We ran PBE on Y₃Sc₂InN₆ [No. 156] and found that its conventional cell volume is 160.5 Å³ and its number of atoms in the cell is 12.
We ran PBEsol on fluorite-type Al₂Cu and found that its conventional cell volume (Z = 4) is 189.0 Å³ and its volume per atom is 15.75 Å³.
We ran PET-OMat-S (machine-learned potential) on RbMgF₃ [No. 221] and found that its conventional cell volume (Z = 1) is 70.34 Å³.
When RuI₃ [No. 59] is calculated with r²SCAN+rVV10, the conventional cell volume is 529.0 Å³ and the number of atoms in the cell is 16.